formula  symmetry  method  remark  result
orthorhombic Bi2Ga4O9  #55  optB88-vdW  -  volume of the unit cell (Z = 2) 401.4 Å³
Rb3Nb2O6  I4/mmm  DFT-r2SCAN  -  volume of the unit cell 376.0 Å³; number of atoms in the cell 22
tetragonal Cu4LaSb3O4S2Se2  #107  SevenNet-l3i5+D3(BJ) (machine-learned potential)  -  cell volume (Z = 2) 508.4 Å³
triclinic RbLiN2H4S2O6  #2  DFT-r2SCAN  -  unit cell volume 769.3 Å³; number of formula units Z 4
trigonal PtAu2  #164  DFT-HSE06  -  conventional cell volume (Z = 1) 49.89 Å³
orthorhombic ordered Mo0.5W0.5CuRh  #44  DFT-PBEsol  -  unit cell volume 162.2 Å³; number of atoms in the cell 12; volume per atom 13.52 Å³
trigonal Rb3BrI2  #164  BLYP  -  conventional cell volume 309.6 Å³; number of atoms in the cell 6
monoclinic InB3N4  #8  DFT-r2SCAN  -  unit cell volume (Z = 2) 139.0 Å³
rhombohedral KRa3F6  #166  rev-vdW-DF2  -  cell volume (hexagonal axes) 767.4 Å³; number of atoms in the cell 30
CdSiBi2  I-42d  DFT-r2SCAN  -  unit cell volume 538.3 Å³; number of atoms in the cell 16
K6Ag2IBr3  C2  PET-MAD-S 1.6 (machine-learned potential)  -  unit cell volume 938.5 Å³; number of atoms in the cell 24
orthorhombic W3Nb  #65  MACE-MPA-0 (machine-learned potential)  -  cell volume 132.2 Å³; number of formula units Z 2
tetragonal CeAu2Si2  #139  DFT-r2SCAN  -  conventional cell volume (10 atoms) 191.2 Å³
ZrCoH3  Cmcm  DFT-PBEsol  -  unit-cell volume (20 atoms) 152.6 Å³; volume per atom 7.628 Å³
Rh2CuGe  Fm-3m  rMS-RPBEl  -  unit cell volume 208.9 Å³; number of atoms in the cell 16; volume per atom 13.06 Å³
cubic zinc monosulfide  -  DFT-r2SCAN  -  cell volume V (8 atoms) 156.3 Å³
orthorhombic SrSn4  #63  DFT-PBEsol  -  unit cell volume 556.8 Å³; number of formula units Z 4
tetragonal Ni4Si  #87  r2SCAN+rVV10  -  unit cell volume 103.4 Å³; number of atoms in the cell 10; volume per atom 10.34 Å³
YZr2N3  I4/mmm  DFT-r2SCAN  -  conventional cell volume 153.6 Å³; number of atoms in the cell 12
trigonal Pb3ZnGe4SiO14  #143  DFT-r2SCAN  -  cell volume (23 atoms) 308.0 Å³; volume per atom 13.39 Å³
tetragonal NpNi2Si2  #139  DFT (LDA)  not the ground state  volume of the unit cell (10 atoms) 140.4 Å³
monoclinic Ba3Zn2Ga2  #12  DFT-r2SCAN  -  unit cell volume (14 atoms) 453.5 Å³; volume per atom 32.39 Å³
triclinic Sc23MoSe24S24  #1  DFT-r2SCAN  -  unit cell volume 1543 Å³; number of formula units Z 1
monoclinic HfZrGe2O8  #8  MACE-MPA-0 (machine-learned potential)  -  unit cell volume 306.9 Å³; number of formula units Z 2